{"formula": "ordered Ti1.5Zr1.5MoC4", "sg": "P3m1", "xc": "DFT-PBEsol", "unit-cell volume (16 atoms) [Å³]": 222.2, "volume per atom [Å³]": 13.89}
{"formula": "V2HfMoS8", "sg": "Cmmm", "xc": "DFT-PBE", "unit-cell volume (Z = 2) [Å³]": 463.1}
{"formula": "Ga2CS", "sg": "P63/mmc", "xc": "DFT (r2SCAN)", "unit-cell volume [Å³]": 104.9, "number of formula units Z": 2}
{"formula": "Cd2SnZn2Te5", "sg": "Imm2", "xc": "DFT-PBEsol", "unit-cell volume [Å³]": 666.2, "number of atoms in the cell": 20}
{"formula": "CoP2", "sg": "P21/c", "xc": "B3LYP", "unit-cell volume [Å³]": 160.7, "number of formula units Z": 4}
{"formula": "Cd3Sn2S2Te3", "sg": "R3m", "xc": "DFT-PBEsol", "unit-cell volume (hexagonal axes) [Å³]": 763.9, "number of atoms in the cell": 30}
{"formula": "RuNbO4", "sg": "Cmmm", "xc": "MACE-MPA-0 (machine-learned potential)", "unit-cell volume [Å³]": 140.0, "number of formula units Z": 2, "volume per atom [Å³]": 11.67}
{"formula": "Mg5Zn4Al4", "sg": "I4/m", "xc": "PET-OMAD-S (machine-learned potential)", "unit-cell volume [Å³]": 469.6, "number of atoms in the cell": 26, "volume per atom [Å³]": 18.06}
{"formula": "Te", "sg": "Cmmm", "xc": "PBE+D3", "unit-cell volume (2 atoms) [Å³]": 63.67}
{"formula": "LaCu2", "sg": "P6/mmm", "xc": "DFT-PBE", "unit-cell volume [Å³]": 62.93, "number of atoms in the cell": 3, "volume per atom [Å³]": 20.98}
{"formula": "ordered InTe0.5Se0.25S0.25", "sg": "Pm", "xc": "MACE-MPA-0+D3(BJ) (machine-learned potential)", "unit-cell volume [Å³]": 253.5, "number of atoms in the cell": 8}
{"formula": "TaCo2", "sg": "Cmmm", "xc": "DFT (r2SCAN)", "unit-cell volume [Å³]": 148.9, "number of formula units Z": 4, "volume per atom [Å³]": 12.41}